First-principles data

trigonal SrMnSO$_6$ (P312) by r2SCAN => net moment 3.00 μB/formula unit
hexagonal Mn$_2$Al (P-62m) by SCAN+rVV10 (remark: another spin order may be lower) => net moment 5.65 μB/formula unit
orthorhombic carborundum (SiC) (Pnnm) by HSE06 => net moment 0.00 μB/formula unit
tetragonal BaTcSbF (P4/nmm) by r2SCAN (remark: the magnetic order is undecided) => net moment 1.01 μB/formula unit
tetragonal Ce$_2$Fe$_2$O$_3$S$_2$ (I4/mmm) by rMS-RPBEl (remark: doubtful) => net moment 5.91 μB/formula unit
rhombohedral Bi$_2$SeS$_2$ (R-3m) by r2SCAN+rVV10 => net moment 0.00 μB/formula unit
hexagonal LuNiBi (P6$_3$mc) by r2SCAN => net moment 0.00 μB/formula unit
cubic Mg$_3$BiN (Pm-3m) by r2SCAN+rVV10 => net moment 0.00 μB/formula unit